* ordered Pb2CdSe2.5Te0.5 [P-3m1]: PET-MAD-S 1.6 (machine-learned potential) lowest optical-branch frequency at the BZ center (negative for an imaginary mode) 24.35 cm-1
* CdAl2Se3Te [P1]: PBEsol volume per atom 26.9 A^3/atom
* Sc2CuGa2 [P4/mbm]: r2SCAN per-atom electron population of the occupied Sc(3d) states 1.8, occupied Sc 3d band center relative to the Fermi level -1.43 eV, per-atom electron population of the occupied Cu(3d) states 9.7, occupied Cu 3d band center relative to the Fermi level -3.10 eV, per-atom electron population of the occupied Ga(4s) states 1.2, occupied Ga 4s band center relative to the Fermi level -6.50 eV
* ordered HgSe0.4Te0.6 [R3m]: LDA bulk modulus 49 GPa
* glassy PbO-Bi2O3-Al2O3-SiO2 (molar ratio 54.8:18.3:9.1:17.8): r2SCAN+rVV10 (remark: a learned potential made the glass; this method failed its lab check; its conductivities tend to be low) κAF(300 K) 0.392 W/(m K), coefficient of thermal diffusivity at 300 K 0.210 mm²/s
* ScZrGaAl [P2/m]: r2SCAN aluminum electric field gradient (Vzz) -2.78 ×10²¹ V/m², aluminum electric field gradient (EFG) asymmetry parameter 0.27, Al quadrupolar coupling magnitude 9.86 MHz, position of the highest-frequency peak in the aluminum NQR spectrum 2.92 MHz
* GaAl4PAs4 [Imm2], on the lattice of InAl4PAs4: r2SCAN bulk modulus 64 GPa
* ZrZnIn2 [P4/mmm]: r2SCAN bulk modulus 94 GPa